Simulation summary

| Formula | Space group | Functional | DOS at EF [per eV per atom] |
|---|---|---|---|
| monoclinic V5Nb5Si6 | Pm | r2SCAN | 0.60 |
| LaScAgIn | F-43m | r2SCAN | 0.79 |
| potarite (HgPd) | - | r2SCAN | 0.25 |
| hexagonal Al3AuPd5 | P63/mcm | r2SCAN | 0.32 |
| tetragonal Cu3BaSi | P4/nmm | r2SCAN | 0.43 |
| tetragonal Sn3CuPt12 | P4/mmm | r2SCAN | 0.66 |
| Sc5Al2Te2 | Cmce | r2SCAN | 0.85 |
| Ca3Mg7Ag4 | C2/m | r2SCAN | 0.47 |
| rhombohedral Cu8Se3S3 | R-3m | r2SCAN | 0.25 |
| rhombohedral Ir7Rh2La3 | R-3m | r2SCAN | 0.87 |
| orthorhombic Ga3Zr4Ge | Pmm2 | r2SCAN | 0.48 |
| monoclinic GaZn6Rh2 | C2/m | r2SCAN | 0.29 |
| monoclinic CeSBr3 | C2/m | r2SCAN+U | 0.83 |
| trigonal AuMgP | P3m1 | r2SCAN | 0.18 |
| tetragonal SnMg2LaGe | I4mm | r2SCAN | 0.48 |
| tetragonal AlPt7Sr2As3 | I-4m2 | r2SCAN | 0.33 |
| orthorhombic CuZr2P | Amm2 | r2SCAN | 0.53 |
| tetragonal MnGeAsO | P4/nmm | r2SCAN+rVV10 | 0.37 |
| rhombohedral Zr3HfSb4 | R3 | r2SCAN | 0.42 |
| hexagonal Ti3Hf4 | P63/m | r2SCAN | 0.85 |
| La6RuAg5 | Cmmm | r2SCAN | 0.92 |
| La3Ni4Ge4 | Immm | r2SCAN | 0.76 |
| tetragonal AlCrV2 | P4/mmm | r2SCAN | 0.44 |
| tetragonal Pt12Mn3Si | P4/mmm | r2SCAN | 0.70 |
| tetragonal Fe5Ta2SiB2 | P4/mbm | r2SCAN | 0.29 |
| hexagonal TlPdEr | P-62m | r2SCAN | 0.72 |
| Au3InAl | P21/m | r2SCAN | 0.26 |
| tetragonal Pd2RuTi3 | P4/mmm | r2SCAN | 0.62 |
| orthorhombic PtY4S3 | Cmmm | r2SCAN | 0.45 |
| orthorhombic Rh3InO6 | Cmmm | r2SCAN | 0.47 |
| tetragonal IrNi12Co3 | P4/mmm | r2SCAN | 1.08 |
| monoclinic Sn2Ba2Sb2P | C2/m | r2SCAN+rVV10 | 0.27 |